Calculations on InF3 (indium fluoride) in R-3c, rhombohedral with AFQMC on cohesion (with the RPA's size correction) yield a cohesive energy by AFQMC of 4.05 eV per atom and a share of the cohesive energy that comes from correlation of 30.1 %. In experiments on InF3 (R-3c), the cohesive energy is 4.31 eV per atom (heats of formation).
With r²SCAN, we obtain for AcOsSiH in P4/nmm a volume of 19 Å³ per atom.
With r²SCAN+rVV10, we obtain for the MoP(10-11)/TiO2(100) (P4_2/mnm) interface (remark: this method failed a lab check: work of separation) a work of separation of 1.28 J/m².
With r²SCAN, we obtain for NaBC in P6_3/mmc, hexagonal (+3% biaxial strain in the (0001) plane) a strain normal to the (0001) plane of -0.176 %.
With r²SCAN with HSE06 band edges, we obtain for the point defect In(Si) in MgSi2B12 in Pnma, orthorhombic (site 4c at 0.08 0.25 0.87, in the growth that favours it most) (remark: further charges may be stable) a formation energy with Fermi level at valence band top (charge 0) of 3.10 eV and a formation energy with Fermi level at valence band top (charge -1) of 4.59 eV.
With MACE-MPA-0 (machine-learned potential), we obtain for Hf3W3Ge2Si in P-62m a lowest optical phonon at the zone centre (negative if imaginary) of 78.87 cm⁻¹.
With r²SCAN, we obtain for AgGaAl4S8 (silver gallium aluminum sulfide) in P-42m, tetragonal an electron Frohlich coupling of 1.00, an electron polaron binding of 45 meV, an electron polaron mass of 0.72 m_e, a hole Frohlich coupling of 1.90, a hole polaron binding of 85 meV and a hole polaron mass of 3.0 m_e.
Calculations on the Ir-Cu-Al compound Ir2CuAl4 in R-3m, rhombohedral (+1.5% biaxial strain in the (0001) plane) with PBEsol yield a density of states within about 0.2 eV of the Fermi level of 0.244 states/eV per atom, an energy relative to the unstrained cell of 7.058 meV/atom and a mean in-plane stress, positive in tension of 5.179 GPa.
With r²SCAN, we obtain for Ru2ZnAl3 in P4/mmm a field gradient Vzz (Ru) of 0.44 ×10²¹ V/m², a field gradient's asymmetry (Ru) of 0.00, a quadrupole coupling size (Ru) of 4.85 MHz, a highest NQR line (Ru) of 1.45 MHz, a field gradient Vzz (Zn) of -6.63 ×10²¹ V/m² and a field gradient's asymmetry (Zn) of 0.00.
Calculations on Cs3BaGe2Cl9 in P-3m1, trigonal with r²SCAN+rVV10 yield an energy above hull of 68 meV/atom, a cohesive energy of 3.55 eV/atom and a density of 3.37 g/cm³.
Calculations on La4CoPdI2 (lanthanum cobalt palladium iodide) in P2/m, monoclinic with r²SCAN+rVV10 yield an interband ε2 (0.5 eV) of 21, an interband ε2 (0.75 eV) of 18, an interband ε2 (1 eV) of 17, an interband ε2 (1.25 eV) of 14, an interband ε2 (1.5 eV) of 14 and an interband ε2 (2 eV) of 7.6.
With r²SCAN, we obtain for KCuPdO2 in Imma a mean Bader charge (K) of 0.82 e, a mean Bader charge (Cu) of 0.53 e, a mean Bader charge (Pd) of 0.73 e and a mean Bader charge (O) of -1.04 e.